Task: estimate the DFT (r2SCAN) result for Nb2PbK2O7 in I4/mmm.
Answer: d_NN(Nb–O) 1.84 angstrom, d_NN(K–O) 2.73 angstrom and d_NN(Pb–O) 2.81 angstrom

Q: What does DFT (r2SCAN) give for Mn9TaHf2 in R-3m?
A: The shortest Mn–Mn bond length is 2.47 angstrom, the d_NN(Hf–Mn) is 2.87 angstrom and the d_NN(Ta–Mn) is 2.94 angstrom.

Task: estimate the DFT (r2SCAN) result for CrTaB in Pnma.
Answer: d_NN(Cr–B) 2.20 angstrom and d_NN(Ta–B) 2.39 angstrom

Q: What does r2SCAN+rVV10 give for B3N3H6Cl6 in Pnma?
A: The d_NN(N–H) is 1.02 angstrom, the d_NN(B–N) is 1.56 angstrom and the d_NN(B–Cl) is 1.84 angstrom.

Q: What does r2SCAN+rVV10 give for C3HI2NS in P2_1/c?
A: The d_NN(C–H) is 1.08 angstrom, the d_NN(C–N) is 1.30 angstrom, the shortest C–C bond length is 1.37 angstrom, the d_NN(C–S) is 1.72 angstrom and the d_NN(C–I) is 2.07 angstrom.

Q: What does r2SCAN+rVV10 give for C21H14N2O in P2_1?
A: The d_NN(H–N) is 1.02 angstrom, the d_NN(C–H) is 1.08 angstrom, the d_NN(C–O) is 1.24 angstrom and the shortest C–C bond length is 1.37 angstrom.

Task: estimate the DFT (r2SCAN) result for In3ZnAu4Sr2 in P-4m2.
Answer: d_NN(Au–In) 2.70 angstrom, d_NN(Au–Zn) 2.71 angstrom and d_NN(Sr–Au) 3.58 angstrom

Q: What does DFT (r2SCAN) give for Na3Ta3WN8 in R-3m?
A: The d_NN(W–N) is 2.04 angstrom, the d_NN(Ta–N) is 2.09 angstrom and the d_NN(Na–N) is 2.51 angstrom.

Task: estimate the DFT (r2SCAN) result for PtEuGe in P2_13.
Answer: d_NN(Pt–Ge) 2.39 angstrom and d_NN(Eu–Pt) 3.25 angstrom

Q: What does DFT (r2SCAN) give for Sc4GaTe in Pnma?
A: The d_NN(Sc–Ga) is 2.74 angstrom and the d_NN(Sc–Te) is 2.95 angstrom.

Q: What does DFT (r2SCAN) give for CeMgPt in P-62m?
A: The d_NN(Mg–Pt) is 2.72 angstrom and the d_NN(Ce–Pt) is 3.07 angstrom.

Q: What does DFT (r2SCAN) give for InZn5Pd6 in Cmmm?
A: The d_NN(Pd–Zn) is 2.62 angstrom and the d_NN(Pd–In) is 2.74 angstrom.

Task: estimate the r2SCAN+U result for Ni5Se4O12Br2 in P-1.
Answer: d_NN(Se–O) 1.70 angstrom, d_NN(Ni–O) 2.01 angstrom and d_NN(Ni–Br) 2.67 angstrom

Q: What does DFT (r2SCAN) give for ThFr3F7 in Cm?
A: The d_NN(Th–F) is 2.28 angstrom and the d_NN(Fr–F) is 3.00 angstrom.

Q: What does DFT (r2SCAN) give for PdLaGe2 in Immm?
A: The shortest Ge–Ge bond length is 2.47 angstrom, the d_NN(Pd–Ge) is 2.52 angstrom and the d_NN(La–Ge) is 3.11 angstrom.

Q: What does r2SCAN+U give for MgCoCm2O6 in P2_1/c?
A: The d_NN(Co–O) is 1.88 angstrom, the d_NN(Mg–O) is 2.04 angstrom and the shortest Cm–O bond length is 2.34 angstrom.

Q: What does DFT (r2SCAN) give for PtRh2La6N in R3?
A: The d_NN(La–N) is 2.61 angstrom, the d_NN(La–Rh) is 2.86 angstrom and the d_NN(La–Pt) is 2.95 angstrom.

Q: What does DFT (r2SCAN) give for Sc4BBrCl4 in C2/m?
A: The d_NN(Sc–B) is 2.28 angstrom, the d_NN(Sc–Cl) is 2.56 angstrom and the d_NN(Sc–Br) is 2.89 angstrom.

Task: estimate the DFT (r2SCAN) result for Zn5Zr4Ca in P4/mmm.
Answer: d_NN(Zr–Zn) 2.82 angstrom and d_NN(Ca–Zn) 3.14 angstrom

Q: What does DFT (r2SCAN) give for Sn8IrLa4 in Pmm2?
A: The d_NN(Ir–Sn) is 2.59 angstrom, the shortest Sn–Sn bond length is 2.91 angstrom and the d_NN(La–Sn) is 3.30 angstrom.

Q: What does r2SCAN+U give for Mn2O(PO4)2 in Pnma?
A: The d_NN(P–O) is 1.49 angstrom and the d_NN(Mn–O) is 1.84 angstrom.

Q: What does r2SCAN+rVV10 give for SrBaNCl in R-3m?
A: The d_NN(Sr–N) is 2.64 angstrom, the d_NN(Ba–N) is 2.74 angstrom, the d_NN(Sr–Cl) is 3.12 angstrom and the d_NN(Ba–Cl) is 3.29 angstrom.

Q: What does r2SCAN+rVV10 give for TlCs2AsBr6 in Fm-3m?
A: The d_NN(As–Br) is 2.64 angstrom, the d_NN(Tl–Br) is 3.04 angstrom and the d_NN(Cs–Br) is 4.02 angstrom.

Q: What does DFT (r2SCAN) give for AlLi2BS4 in I-4?
A: The d_NN(B–S) is 1.94 angstrom, the d_NN(Al–S) is 2.26 angstrom and the d_NN(Li–S) is 2.38 angstrom.

Task: estimate the r2SCAN+rVV10 result for SnAu3Sb3 in P-1.
Answer: d_NN(Au–Sb) 2.71 angstrom and d_NN(Au–Sn) 2.78 angstrom

Q: What does DFT (r2SCAN) give for ScLaGe2O7 in C2?
A: The d_NN(Ge–O) is 1.73 angstrom, the d_NN(Sc–O) is 2.07 angstrom and the d_NN(La–O) is 2.35 angstrom.

Task: estimate the DFT (r2SCAN) result for Pt6Ba2SbP in C2/m.
Answer: d_NN(Pt–P) 2.35 angstrom, d_NN(Pt–Sb) 2.65 angstrom and d_NN(Ba–Pt) 3.18 angstrom

Q: What does DFT (r2SCAN) give for SrCsH2F in P4/mmm?
A: The d_NN(Sr–F) is 2.38 angstrom, the d_NN(Sr–H) is 2.42 angstrom and the d_NN(Cs–H) is 3.40 angstrom.

Task: estimate the r2SCAN+rVV10 result for GaPb2LiCl6 in R3.
Answer: d_NN(Li–Cl) 2.53 angstrom, d_NN(Ga–Cl) 2.82 angstrom and d_NN(Pb–Cl) 2.89 angstrom

Task: estimate the r2SCAN+rVV10 result for C10H8Dy2N4O14S in C2/c.
Answer: d_NN(O–H) 0.98 angstrom, d_NN(N–H) 1.02 angstrom, d_NN(C–H) 1.08 angstrom, d_NN(C–O) 1.25 angstrom, d_NN(C–N) 1.32 angstrom and d_NN(O–S) 1.48 angstrom

Q: What does r2SCAN+rVV10 give for La4SbAs2Se in P2/m?
A: The d_NN(La–As) is 3.06 angstrom, the d_NN(La–Se) is 3.15 angstrom and the d_NN(La–Sb) is 3.18 angstrom.

Task: estimate the r2SCAN+rVV10 result for Tm2LaTl3Se6 in C2/m.
Answer: d_NN(Tm–Se) 2.83 angstrom, d_NN(La–Se) 2.98 angstrom and d_NN(Tl–Se) 3.23 angstrom